Simulation summary

Q: What does CHGNet 0.3.0 (machine-learned potential) give for rutile chromium(IV) oxide?
A: The unit-cell volume (Z = 2) is 60.36 Å³.

Task: estimate the PET-OMat-S (machine-learned potential) result for HfZr2TiO8 (space group Pmm2).
Answer: volume of the conventional unit cell (12 atoms) 133.7 Å³ and volume per atom 11.14 Å³

Task: estimate the r²SCAN result for Ho2Ni2In (space group P4/mbm).
Answer: unit cell volume 192.9 Å³ and number of atoms in the cell 10

Task: estimate the HSE06 result for In5Al7O18 (space group Cm).
Answer: unit cell volume 679.8 Å³, number of atoms in the cell 60 and volume per atom 11.33 Å³

Task: estimate the SevenNet-0 (machine-learned potential) result for wurtzite magnesium monoxide (space group P63mc).
Answer: unit cell volume (Z = 2) 48.97 Å³

Q: What does GGA-PBE give for LaAl (space group Cmcm)?
A: The unit cell volume (8 atoms) is 235.8 Å³ and the volume per atom is 29.48 Å³.

Task: estimate the BEEF-vdW result for ZrRuNiIn (space group F-43m).
Answer: unit cell volume (16 atoms) 268.4 Å³

Q: What does r2SCAN+rVV10 give for Mg4Hg11CrSe16 (space group I-42m)?
A: The conventional cell volume is 1780 Å³ and the number of formula units Z is 2.

Task: estimate the BEEF-vdW result for CdSnTe2 (space group R-3m).
Answer: unit cell volume (hexagonal axes) 761.9 Å³ and number of atoms in the cell 24

Q: What does GAM give for Ba6Sr2MgCa3 (space group Imm2)?
A: The unit-cell volume is 1260 Å³, the number of formula units Z is 2 and the volume per atom is 52.48 Å³.

Task: estimate the r²SCAN result for Hf4NbN5 (space group I4/m).
Answer: unit cell volume (20 atoms) 228.6 Å³

Q: What does GGA-PBEsol give for YNi2Al2 (space group I4/mmm)?
A: The unit-cell volume (Z = 2) is 159.1 Å³.

Q: What does r²SCAN give for Bi2O3 (bismuth sesquioxide) (space group I213)?
A: The cell volume V (20 atoms) is 463.8 Å³.

Task: estimate the r2SCAN+rVV10 result for Fe13Co2Ir (space group P4/mmm).
Answer: cell volume (Z = 1) 187.3 Å³

Task: estimate the SG4 result for tetragonal TaRu.
Answer: unit cell volume 31.04 Å³ and number of atoms in the cell 2

Task: estimate the r2SCAN+SOC result for InSnI2Br (space group Cm).
Answer: conventional cell volume 814.6 Å³ and number of atoms in the cell 20